1. monoclinic NaNd2RuO6 in #14: r2SCAN Curie-Weiss temperature ΘCW (4f moments not included) -59 K